First-principles data

Ca₅Al₂Si₂N₈ (Pbcn, #60) / r2SCAN / bulk modulus 137 GPa
Ni₂AuIn (P4/mmm, #123) / PBEsol / bulk modulus 170 GPa
C₁₅H₁₁N₃O₃ (Cc, #9) / r2SCAN+rVV10 / bulk modulus 15 GPa
Ba2RuCuN (P4/mmm) / r2SCAN+rVV10 / bulk modulus 65 GPa
La₂Pd₆Zn (P-3m1, #164) / r2SCAN / bulk modulus 115 GPa
Ba₂Sn₃S₈ (C2/m, #12) / r2SCAN / bulk modulus 48 GPa
PtZn2 (Cmcm) / r2SCAN / bulk modulus 156 GPa
Ta₅AlB₂ (I4/mcm, #140) / r2SCAN / bulk modulus 229 GPa
HfZr₃Se₈ (R-3m, #166) / rev-vdW-DF2 / bulk modulus 32 GPa
PtB (I4/mmm, #139) / r2SCAN / bulk modulus 201 GPa
TcSi (P2₁3, #198) / r2SCAN / bulk modulus 242 GPa
CrTa₂F₁₂ (P-1, #2) / r2SCAN+U+rVV10 / bulk modulus 22 GPa